Q: What does r2SCAN give for the (111) surface of Pd4AuB (C2/c)?
A: The work function is 4.60 eV.

Q: What does r2SCAN give for the (103) surface of LaTiNbIr2 (I-4m2) (terminated by Nb over Ir)?
A: The work function is 3.34 eV.

Q: What does r2SCAN give for the (112) surface of NbPtGe (Pnma)?
A: The work function is 4.78 eV.

Q: What does r2SCAN give for the (11-2) surface of NbV2W7 (P2/m)?
A: The work function is 4.79 eV.